Within GGA-PBEsol, cubic MoCu3 [No. 223] (remark: another spin order may be lower) is found to have a total magnetic moment per formula unit of 2.66 μB.

orthorhombic rubidium metaarsenite [No. 57] was studied in r²SCAN, where its total magnetic moment per formula unit equals 0.00 μB.

trigonal Cs2Se6O12(SeO4) [No. 143] was studied in r²SCAN, where its total magnetic moment per formula unit equals 0.00 μB.

orthorhombic Sr3Zr2O7 [No. 63] was studied in r²SCAN, where its total magnetic moment per formula unit equals 0.00 μB.

tetragonal PrIrSi [No. 129] was studied in PBEsol+SOC (remark: other calculations of this phase find no net moment), where its total magnetic moment per formula unit equals 2.21 μB.

Within r²SCAN+D4, orthorhombic BiNbSe2Br5 [No. 22] is found to have a total magnetic moment per formula unit of 0.00 μB.

Within GGA-PBE, monoclinic Li3Ni2SbO6 [No. 12] is found to have a total magnetic moment per formula unit of 0.00 μB.

Within r²SCAN+rVV10, tetragonal TaNb2W2 [No. 139] is found to have a total magnetic moment per formula unit of 0.00 μB.